Simulation summary

Calculations on tetragonal ScTiSb (P4/nmm, no. 129) with r2SCAN+rVV10 yield a density of 5.72 g/cm³, an energy above competing phases of -25 meV/atom, a cohesive energy of 4.81 eV/atom and a states at Fermi level of 0.73 per eV per atom.
Calculations on rhombohedral V2CN (R-3m, no. 166) with r²SCAN yield a density of 5.99 g/cm³, an energy above competing phases of 112 meV/atom, a cohesive energy of 6.29 eV/atom and a states at Fermi level of 0.44 per eV per atom.
With r2SCAN+rVV10, we obtain for CuZrSbO5 (Pc) a density of 6.45 g/cm³, an energy above competing phases of 58 meV/atom and a cohesive energy of 5.56 eV/atom.
Calculations on cubic Ir2CoGa (Fm-3m, no. 225) with r²SCAN yield a density of 15.98 g/cm³, an energy above competing phases of 33 meV/atom, a cohesive energy of 5.64 eV/atom and a states at Fermi level of 1.02 per eV per atom.
With GGA-PBEsol, we obtain for orthorhombic TiSi2 (Cmmm, no. 65) a density of 4.018 g/cm³, a mean distance to the nearest neighbour of 2.475 Å, a lattice constant a of 3.527 Å, a lattice constant b of 13.99 Å, a lattice constant c of 3.485 Å and a mean distance from the Si site to its 12 nearest neighbours of 2.797 Å. When TiSi2 (Fddd) is measured, the density is 4.07 g/cm³.
With GGA-PBEsol, we obtain for cubic TiCo (Pm-3m, no. 221) a density of 6.981 g/cm³, a mean distance to the nearest neighbour of 2.546 Å, a lattice constant a of 2.940 Å and a mean distance from Co to its 12 nearest neighbours of 2.677 Å. In experiments on it, a = 3 Å (cP2).
With r2SCAN+rVV10, we obtain for tetragonal NaHf5Ge5Sb5 (P4/nmm, no. 129) a density of 9.40 g/cm³, an energy above competing phases of 31 meV/atom, a cohesive energy of 4.84 eV/atom and a states at Fermi level of 0.29 per eV per atom.
With HSE, we obtain for Cd2GeO4 (C2/m) a density of 7.272 g/cm³, a mean distance to the nearest neighbour of 1.966 Å, a lattice constant a of 10.71 Å, a lattice constant b of 3.079 Å, a lattice constant c of 5.637 Å and a β of the conventional cell of 117.4 °. Experiment gives Cd2GeO4 (olivine, Pnma) a density of 6.4 g/cm³ (direct density measurement).
Calculations on triclinic CdGaAsO (P1, no. 1) (spin-restricted) with r2SCAN+rVV10 yield a density of 6.18 g/cm³, a cohesive energy of 3.51 eV/atom and a states at Fermi level of 0.017 per eV per atom.
Calculations on a-Se-S-As (30 at.% S and 27 at.% As, balance Se) with r2SCAN+rVV10 (remark: a learned potential made the glass) yield a density of 3.75 g/cm³.
Calculations on orthorhombic Li2GeSe2Te (Imm2, no. 44) with r²SCAN yield a density of 3.986 g/cm³, a mean distance to the nearest neighbour of 2.442 Å, a lattice constant a of 4.124 Å, a lattice constant b of 12.29 Å, a lattice constant c of 6.118 Å and a mean distance from the Li site to its 4 nearest neighbours of 2.608 Å.
With r²SCAN, we obtain for triclinic Mg4HfTiO8 (P-1, no. 2) a density of 4.423 g/cm³, a mean distance to the nearest neighbour of 1.958 Å, a lattice constant a of 5.697 Å, a lattice constant b of 5.985 Å, a lattice constant c of 5.990 Å and a mean distance from the Hf site to its 6 nearest neighbours of 2.085 Å.
Calculations on a-(Sn0.71Hf0.29)O2 with r2SCAN+rVV10 (remark: a learned potential made the glass) yield a density of 7.340 g/cm³, a Young's modulus of 123.314 GPa, a mean coordination of the cations of 6.089, a mean bond length of 2.080 Å and a formation energy of -2.300 eV/atom.
Calculations on palmierite-type Sr3V2O8 with r²SCAN yield a density of 4.48 g/cm³, an energy above competing phases of -90 meV/atom and a cohesive energy of 6.01 eV/atom.
Calculations on SrPdCuAs2 (I-4m2) with r²SCAN yield a density of 7.00 g/cm³.
Calculations on amorphous silicon strontium boron oxide (Si0.4Sr0.4B0.2O1.5) with r2SCAN+rVV10 (remark: a learned potential made the glass) yield a density of 3.350 g/cm³, a Young's modulus of 57.547 GPa, a mean coordination of the cations of 4.933, a mean bond length of 2.123 Å and a formation energy of -3.074 eV/atom.
Calculations on an amorphous solid of 6.6% La2O3, 3.5% Nb2O5, 19.4% B2O3, 8.1% SiO2, 62.4% MgO by moles with r2SCAN+rVV10 (remark: a learned potential made the glass) yield a density of 3.56 g/cm³.
With r2SCAN+rVV10, we obtain for amorphous bismuth tellurium oxide (Bi0.44Te0.56O1.78) (remark: a learned potential made the glass) a density of 6.92 g/cm³.
Calculations on Sc2RuAu (P42/mmc) with r²SCAN yield a density of 9.054 g/cm³, a mean distance to the nearest neighbour of 2.813 Å, a lattice constant a of 6.614 Å and a lattice constant c of 6.507 Å.
Calculations on Ba6In2O (P21/c) with r²SCAN yield a density of 4.91 g/cm³.
With GGA-PBEsol, we obtain for hexagonal AgZn5 (P-62m, no. 189) a density of 8.43 g/cm³, an energy above competing phases of -10 meV/atom and a states at Fermi level of 0.15 per eV per atom.
Calculations on amorphous Si78Mg22 oxide with r2SCAN+rVV10 (remark: a learned potential made the glass) yield a density of 2.310 g/cm³, a Young's modulus of 64.575 GPa, a mean coordination of the cations of 4.102, a mean bond length of 1.716 Å and a formation energy of -2.941 eV/atom.
With vdW-DF-cx, we obtain for trigonal Sb3Se2S (P-3m1, no. 164) a density of 5.84 g/cm³, an energy above competing phases of 9 meV/atom and a states at Fermi level of 0.04 per eV per atom.
With HSE, we obtain for rhombohedral KRb2YI6 (R-3, no. 148) a density of 3.507 g/cm³, a mean distance to the nearest neighbour of 3.217 Å, a lattice constant a of 9.050 Å, a lattice constant c of 21.23 Å, a mean distance from Rb to its 6 nearest neighbours of 3.778 Å and a mean distance from K to its 6 nearest neighbours of 3.529 Å.